Simulation summary

At the DFT-PBEsol level, tetragonal ordered ZrNbTa2Si0.5Ge1.5 (No. 107) shows a unit cell volume of 418.2 Å³, a number of atoms in the cell of 24 and a volume per atom of 17.42 Å³.
At the DFT-r2SCAN level, monoclinic Mg2Se3O8 (No. 15) shows a volume of the unit cell (Z = 4) of 751.4 Å³ and a volume per atom of 14.45 Å³.
At the DFT-r2SCAN level, HfTaSe4 (Pm) shows a conventional cell volume (6 atoms) of 149.3 Å³.
According to DFT-PBEsol, orthorhombic Ga2B3P5 (No. 44) has a unit cell volume of 290.2 Å³, a number of formula units Z of 2 and a volume per atom of 14.51 Å³.